Calculated properties

[r2SCAN+rVV10] PdV2Se6 (space group C2/m, monoclinic): energy cost of exfoliation per unit area (ΔE_exf) = 25.07 meV/Å²
[r2SCAN meta-GGA] AgZnGaAl2 (space group P21/m, monoclinic): real part of the relative permittivity at 633 nm = -32, ε_2 at 633 nm = 25
[r2SCAN meta-GGA] Zr2CuIn (space group P4/mmm, tetragonal): In 5p orbital occupancy per atom = 2.3, centre of gravity of the occupied In 5p states with respect to the Fermi energy = -2.80 eV
[r2SCAN meta-GGA] NbNi4Rh (space group F-43m, cubic): magnetic moment = 0.3 μ_B/atom
[r2SCAN with HSE06 band edges] silver thiophosphate (space group Pmn21, orthorhombic), H_{i}, in the growth limit that most favours this defect: formation energy for E_F in the middle of the band gap = 1.56 eV
[r2SCAN meta-GGA] CaPd3Bi3 (space group C2/m, monoclinic): ρλ along the worst axis = 36.4 ×10⁻¹⁶ Ω m²
[HSE06 hybrid DFT] ZrIn2, (001)-cut slab, ~14 Å thick, outermost In replaced by Zn: calculated band gap = 0.0 eV
[r2SCAN meta-GGA] PtInGe (space group P4/nmm, tetragonal): ρλ along the worst axis = 15.6 ×10⁻¹⁶ Ω m²